Calculations on Ti2CrNi in P4/mmm, #123 with DFT-r2SCAN yield a volume-normalised absorption cross-section of a small spherical particle in water over 400–700 nm of 10 μm²/μm³ and a volume-normalised absorption cross-section of a small spherical particle in water over 700–1350 nm of 5.2 μm²/μm³.